| formula | space group | system | observed | theory | result |
|---|---|---|---|---|---|
| AlMn3V2 | Cmmm, #65 | - | - | PBEsol+DMFT | γ 48.360 mJ/(mol K²) |
| IrFeSrP2 | I-4m2, #119 | - | - | PBEsol+DMFT | γ 5.885 mJ/(mol K²) |
| Ir3RuSc4 | Im-3m, #229 | - | - | PET-OMAD-S (machine-learned potential) | orientation-averaged linear thermal expansion coefficient αL(300 K) 8.747 ppm/°C; average Grüneisen parameter at 300 K 1.752; Cp (300 K) 188.00 J/(mol K); S at 298.15 K 246.96 J/(mol K) |
| Ga2Rh3Ti | Cmmm, #65 | - | - | DFT (r2SCAN) | energy above the hull (EAH) 51 meV atom⁻¹; crystal binding energy relative to isolated atoms 5.27 eV atom⁻¹; D(EF) 0.42 per eV per atom; unenhanced Sommerfeld coefficient γ 6.00 mJ/(mol K²); density 9.85 g/cm^3 |
| La6C2O3N | C2/m, #12 | - | - | DFT (r2SCAN) | energy above the hull (EAH) 29 meV atom⁻¹; crystal binding energy relative to isolated atoms 6.24 eV atom⁻¹; D(EF) 0.18 per eV per atom; unenhanced Sommerfeld coefficient γ 4.9 mJ/(mol K²); density 6.80 g/cm^3 |
| NaZnSiO4H | P2_12_12_1, #19 | - | - | DFT (r2SCAN) | CV at 50 K 24.0 J/(mol K); CV at 100 K 60.0 J/(mol K); CV at 200 K 104.0 J/(mol K); CV at 298 K 129.6 J/(mol K); CV at 600 K 167.2 J/(mol K); CV at 1000 K 183.2 J/(mol K) |
| α-PbO2-type CaCl2 | - | - | CaCl2 (Pnnm): linear thermal expansion coefficient = 22.3 10⁻⁶/K (300 to 463 K); CaCl2 (orthorhombic C35, Pnnm): heat capacity = 72.61 J/(mol K) (298 K) | first-order quasi-harmonic phonons in HSE06 (with r²SCAN's k-mesh correction) | KR (300 K, HSE06) 28.6 GPa; average linear CTE (300–1000 K, HSE06) 15.0 ppm/°C; HSE06 direction-averaged linear CTE at 300 K 14.2 ppm/°C; average Grüneisen parameter at 300 K (HSE06) 0.90; constant-pressure heat capacity Cp at 300 K (HSE06) 72.0 J/(mol K); rate of pressure rise with temperature at constant volume (HSE06, 300 K) 1.25 MPa/K |
| ordered In0.2Ga0.4Al0.4 | C2/m, #12 | - | - | DFT (r2SCAN) | energy above the hull (EAH) 67 meV atom⁻¹; crystal binding energy relative to isolated atoms 2.98 eV atom⁻¹; D(EF) 0.32 per eV per atom; unenhanced Sommerfeld coefficient γ 0.76 mJ/(mol K²); density 5.12 g/cm^3 |
| Ni4PtHf | F-43m, #216 | - | - | PBEsol+DMFT | γ 20.820 mJ/(mol K²) |
| W2V2S5Te3 | Pm | - | - | PBEsol+DMFT | γ 20.45 mJ/(mol K²) |
| RbEuHgSe3 | Cmcm | - | - | r²SCAN+rVV10 | energy above the hull (EAH) 29 meV atom⁻¹; crystal binding energy relative to isolated atoms 3.29 eV atom⁻¹; D(EF) 0.49 per eV per atom; unenhanced Sommerfeld coefficient γ 6.90 mJ/(mol K²); density 6.20 g/cm^3; SOC-corrected formation energy -1.295 eV atom⁻¹ |
| FePdS2 | P-6m2 | at 8 GPa | - | PBEsol+DMFT | γ 10.316 mJ/(mol K²) |